Computed values

Crystal  Symmetry  Case  Method  Remark  Result
HoNiGe3  Cmmm  -  r2SCAN  -  resistivity times mean free path along worst axis 51.8 ×10⁻¹⁶ Ω m²
MnAgIn2Te4  I-42m  Ge-on-In substitution, sublattice concentration 1/8  PBEsol  -  density of states within about 0.4 eV of the Fermi level 0.308 states/eV per atom; spin polarisation near the Fermi level -54.57 %; net spin moment of the cell 17.21 μB; largest spin moment on one atom 3.965 μB
Mg2HgS3  Fdd2  -  HSE06  -  calculated least direct gap 2.78 eV
VTeSe4  P-1  -  r2SCAN+rVV10  -  elastic constant (C11) 90.5 GPa; elastic constant (C12) 16.4 GPa; elastic constant (C13) 8.5 GPa; elastic constant (C22) 33.3 GPa; elastic constant (C23) 18.1 GPa; elastic constant (C33) 32.0 GPa
Sr3Mg2Sn9  Immm  -  r2SCAN  -  permittivity at 633 nm (ε1) -5.4; permittivity at 633 nm (ε2) 22
CuScHfS4  Imma  electrons  r2SCAN + spin-orbit coupling  The undoped crystal's own electrons and holes change the coefficient by 10 μV/K or more up to 10¹⁸ per cm³ at 300 K, up to 10¹⁹ at 600 K and up to 10¹⁹ at 900 K, and the second set's often at heavier doping and lower temperature too. Those values hang on the gap, and on giving electrons and holes the same relaxation time. r2SCAN usually makes a gap too narrow. HSE06 gives these bands a gap of 0.89 eV  highest power factor over relaxation time (with a coefficient of at least 100 microvolt per K, 300 K) 1.6 ×10¹⁰ W/(m K² s); highest power factor over relaxation time (with a coefficient of at least 100 microvolt per K, 600 K) 4.9 ×10¹⁰ W/(m K² s)
film of R-3c Cr2O3(0001) on P6_3mc CuI(0001)B, fit 2  -  -  r2SCAN+rVV10  -  work of separation 0.575 J/m²; shortest distance across 1.99 Å; interface dipole -0.683 eV
Fm-3m TaC(100) on I-42d CuAlS2(101)  -  -  r2SCAN+rVV10  this method failed a lab check: work of separation  work of separation 0.971 J/m²